Simulation summary

| Formula | Symmetry | Case | Method | Result |
|---|---|---|---|---|
| Rb<sub>2</sub>MgBr<sub>2</sub>Cl<sub>2</sub> | I4/mmm, no. 139 | lattice fixed to that of Cs<sub>2</sub>MgBr<sub>2</sub>Cl<sub>2</sub> | r2SCAN meta-GGA | CBM effective mass 0.39 m0 |
| RaLa<sub>2</sub>Cr<sub>2</sub>O<sub>7</sub> | I4/mmm, no. 139 | - | r²SCAN+U | Cr-projected spin moment magnitude from a calculation with spin-orbit coupling 2.38 Bohr magnetons |
| SrFe(TeO<sub>3</sub>)<sub>2</sub> | C2/c, no. 15 | - | r²SCAN+U | average iron spin moment with its induced spin polarisation included 4 Bohr magnetons |
| PdGeF6 | R-3 | (10-11) surface, ending in half a plane of Pd over F | r2SCAN meta-GGA | E<sub>SS</sub> − E<sub>V</sub> (filled surface states) 0.95 eV; unoccupied surface-state depth (E<sub>c</sub> − E<sub>ss</sub>) 0.41 eV; azimuthally averaged tensile surface stress -0.8 N/m |